Simulation summary

| Crystal | Space group | Case | Functional | Result |
|---|---|---|---|---|
| Pb2Hg3S4Se | Imm2 | - | DD-r2SCANH | calculated direct gap E_g,dir 1.333 eV |
| La2Au3ZnSi4 | P-4m2 | - | r²SCAN | bulk modulus B 110 GPa |
| Sn2GeTe3 | #71 | - | r2SCAN+rVV10 | average net Bader charge per Sn atom 0.68 e; average net Bader charge per Ge atom 0.44 e; average net Bader charge per Te atom -0.60 e |
| Sr2PtCu3Sn4 | #115 | - | r²SCAN | Fermi-level density of states 0.41 per eV per atom |
| SrZn4 | I4/mmm | - | r²SCAN | imaginary part of the interband dielectric function at 0.5 eV 44; imaginary part of the interband dielectric function at 0.75 eV 31; imaginary part of the interband dielectric function at 1 eV 34; imaginary part of the interband dielectric function at 1.25 eV 27; imaginary part of the interband dielectric function at 1.5 eV 24; imaginary part of the interband dielectric function at 2 eV 13 |
| CuGa3P2Se2 | #115 | - | r²SCAN | bulk modulus B 78 GPa |
| 21R-SiC | - | hole transport | HSE06 with spin–orbit coupling | absolute Seebeck coefficient S(T = 300 K) at doping level N = 1e+18 cm⁻³ 601 μV K⁻¹; absolute Seebeck coefficient S(T = 300 K) at doping level N = 1e+19 cm⁻³ 403 μV K⁻¹; absolute Seebeck coefficient S(T = 300 K) at doping level N = 1e+20 cm⁻³ 211 μV K⁻¹; absolute Seebeck coefficient S(T = 300 K) at doping level N = 1e+21 cm⁻³ 60 μV K⁻¹ |
| Rb2HgSnS4 | #121 | - | HSE06 | calculated direct band gap 2.94 eV; calculated band-gap energy (incl. SOC) 2.91 eV |